{"compound": "rhombohedral SnGeF6", "space_group": "R-3", "method": "the Bethe-Salpeter equation (on r2SCAN's bands)", "BSE binding energy of the lowest singlet exciton [eV]": 1.018, "energy offset ΔE of the lowest optically bright exciton from the lowest singlet state [meV]": 0.000, "E(first non-dark singlet) − E(S_1) [meV]": 0.000, "total oscillator strength of the first bright excitonic transition [per nm³]": 6.58, "oscillator strength of the first bright exciton along its strongest polarization direction [per nm³]": 19.7, "E(S_1) − E(T_1) [meV]": 1377.5}
{"compound": "orthorhombic Hf3SnO8", "space_group": "Immm", "method": "the Bethe-Salpeter equation (on r2SCAN's bands)", "BSE binding energy of the lowest singlet exciton [eV]": 0.380, "E(first non-dark singlet) − E(S_1) [meV]": 279, "E(S_1) − E(T_1) [meV]": 23.3}